| Compound | Symmetry | Case | Functional | Result |
|---|---|---|---|---|
| Rb2Ba2NpO6 | C2/m | - | r2SCAN+U | Np-site μ_spin magnitude (incl. SOC) 0.99 μB; net spin moment μS from a spin-orbit calculation 0.95 μB per formula unit |
| tetragonal K2MgSiTe4 | No. 121 | - | r2SCAN+rVV10 | average QTAIM charge of K 0.79 e; average QTAIM charge of Mg 1.60 e; average QTAIM charge of Si 0.85 e; average QTAIM charge of Te -1.01 e |
| Cs2RbSb2Br9 | P-3m1 | - | r2SCAN+rVV10 | E_above_hull 6 meV per atom; atomization energy per atom 2.85 eV per atom; theoretical density 4.29 g/cc; formation energy per atom including spin-orbit coupling -1.316 eV per atom |
| TiMnCo4 | F-43m | - | r²SCAN | K0 174 GPa |
| hexagonal K2S2 | No. 194 | - | r2SCAN+rVV10 shifted to the HSE06 gap | ordinary refractive index at 589 nm 1.78; nc(589 nm) 2.11 |
| monoclinic CaMo(PO4)2 | No. 12 | - | HSE | maximum absolute local magnetic moment on Mo (atomic-sphere integration) 1.08 μB |
| monoclinic Sn6H18F2N2Pd | No. 12 | - | r2SCAN+rVV10 | calculated bandgap 2.5 eV |
| Na2Tl3Br5 | - | (100) film, ca. 13 Å thick, in the ordered crystal's own setting, outermost Tl sites occupied by In | HSE | calculated bandgap 3.3 eV |
| trigonal BiSbAs | No. 164 | - | r2SCAN+rVV10 | volume 29 Å³/atom |
| monoclinic GdNbO4 | No. 13 | - | r²SCAN | spacing between the uppermost valence band and the next one of like spin 0.12 eV |
| GdInO3 | Pnma | at 300 K | r²SCAN | 100 × F_cubic/F_harmonic at classical thermal displacements 16; percentage share of four-phonon interactions in the scattering of heat-conducting phonons 26; percentage of lattice thermal conductivity from wave-like tunnelling 32 |
| monoclinic Au2HgSiS3Te | No. 8 | - | r²SCAN | volume 25 Å³/atom |